Calculated properties

| crystal | symmetry | case | functional | remark | magnetic moment per atom [μ_B/atom] |
|---|---|---|---|---|---|
| CrCu63 | Fm-3m | - | revTPSS | the magnetic order is undecided | 0.07 |
| MgCoPt2 | P4/mmm | - | DFT (r2SCAN) | - | 0.62 |
| hexagonal dilithium peroxide | P6₃/mmc | - | r2SCAN+U+rVV10 | - | 0.00 |
| Ca2Co2Cu | Immm | spins 120° spiral | AM05 | - | 0.00 |
| Y4As3 | R-3m | - | DFT (r2SCAN) | - | 0.00 |
| cubic Cr₂Pt₆B | Fm-3m | - | DFT (r2SCAN) | - | 0.83 |
| MoO2 | Pa-3 | - | optB88-vdW | - | 0.59 |
| monoclinic CrTiVTe₄ | Cm | - | DFT (r2SCAN) | - | 1.00 |
| Sr3Cu2O4Br2 | I4/mmm | - | r2SCAN+rVV10 | - | 0.00 |
| rhombohedral BaSr₂Mn₂O₈ | R3m | - | LDA+U | - | 0.31 |
| NaCl-type scandium monophosphide | - | - | DFT (r2SCAN) | - | 0.00 |
| cubic CaSe₂ | Pa-3 | - | DFT (r2SCAN) | - | 0.00 |
| tetragonal Nb₄O₅ | P4₂/nmc | - | DFT (r2SCAN) | - | 0.00 |
| cubic MnCoTe | F-43m | +3% [111] uniaxial strain, lateral dimensions fixed | rMS-RPBEl | - | 1.33 |
| monoclinic MnCoO₄ | P2₁ | - | optB88-vdW | doubtful | 0.33 |
| tetragonal GeSi₂P₄ | I4/m | - | DFT (r2SCAN) | - | 0.00 |